Calculations on Au (Im-3m) with SCAN yield a unit-cell volume of 34.22 Å³ and a number of atoms in the cell of 2. With DFT-HSE06, we obtain for Fr₂H₆Pd (Fm3̄m, #225) a cell volume V of 779.7 Å³ and a number of formula units Z of 4. With HSE06+D3, we obtain for Cu₅Se₃ (P4₂/mnm, #136) a unit cell volume of 517.1 Å³ and a number of atoms in the cell of 32. Calculations on BSe (P-3m1) with PBEsol+D3(BJ) yield a unit-cell volume (4 atoms) of 61.56 Å³ and a volume per atom of 15.39 Å³. Calculations on Bi₄Hf₃Ni₄ (I4̄2m, #121) with DFT-r2SCAN yield a cell volume of 464.4 Å³, a number of formula units Z of 2 and a volume per atom of 21.11 Å³. With r2SCAN+rVV10, we obtain for HgO₇Zn₆ (C2, #5) a unit cell volume of 345.2 Å³, a number of formula units Z of 2 and a volume per atom of 12.33 Å³. Calculations on Co4PtFe4 (I4/mmm) with DFT-PBEsol yield a unit cell volume of 204.6 Å³, a number of formula units Z of 2 and a volume per atom of 11.36 Å³. With PET-OMat-S (machine-learned potential), we obtain for TaW₄ (Fmmm, #69) a unit cell volume of 330.2 Å³ and a number of atoms in the cell of 20. With DFT-r2SCAN, we obtain for Nb2AlC MAX phase (P63/mmc) a volume of the unit cell (8 atoms) of 116.2 Å³. Calculations on MoO₆W (Imma, #74) with PET-MAD-S 1.6 (machine-learned potential) yield a unit cell volume (32 atoms) of 450.5 Å³. With DFT-PBEsol, we obtain for Ba2IrO3 (Immm) a cell volume (12 atoms) of 203.2 Å³ and a volume per atom of 16.94 Å³. With DFT-PBEsol, we obtain for Au₂Cr (I4/mmm, #139) a unit-cell volume of 97.28 Å³ and a number of atoms in the cell of 6. With DFT-PBEsol, we obtain for B₄Fe₃Mn (Cm, #8) a unit-cell volume of 125.1 Å³, a number of formula units Z of 2 and a volume per atom of 7.820 Å³. With r2SCAN+rVV10, we obtain for C₂H₆N₂O (P2₁2₁2₁, #19) a cell volume of 353.3 Å³ and a number of atoms in the cell of 44. Calculations on Au₂Cu₃ (R3̄m, #166) with EAM (force field) yield a cell volume (hexagonal axes) of 213.5 Å³, a number of formula units Z of 3 and a volume per atom of 14.24 Å³. Calculations on AsBeNa (P4/nmm, #129) with DFT-PBEsol yield a cell volume (6 atoms) of 102.8 Å³. With DFT-r2SCAN, we obtain for Cu2SnSiAs4 (I-42m) a volume of the unit cell (16 atoms) of 351.0 Å³ and a volume per atom of 21.93 Å³. With PET-OMat-S (machine-learned potential), we obtain for GeSi₅ (Imm2, #44) a volume of the unit cell of 250.6 Å³ and a number of atoms in the cell of 12. Calculations on C₂GaPbSc₄ (P6̄m2, #187) with r2SCAN+rVV10 yield a unit cell volume (Z = 1) of 142.6 Å³ and a volume per atom of 17.82 Å³. With MACE-MPA-0 (machine-learned potential), we obtain for CoAlF5 (Immm) a cell volume V of 167.9 Å³ and a number of atoms in the cell of 14. With DFT-PBEsol, we obtain for Ir₃La (R3̄m, #166) a volume of the conventional unit cell (hexagonal axes) of 652.7 Å³, a number of formula units Z of 9 and a volume per atom of 18.13 Å³. Calculations on Se₆Ti₂V (R3̄, #148) with r2SCAN+D3(BJ) yield a unit cell volume (hexagonal axes) of 571.7 Å³ and a number of formula units Z of 3. Calculations on EuIr₂Si₂ (I4/mmm, #139) with HSE06+D3 yield a cell volume of 163.9 Å³ and a number of atoms in the cell of 10. With PBE0, we obtain for CdSiP2 (I-42d) a cell volume (16 atoms) of 339.2 Å³.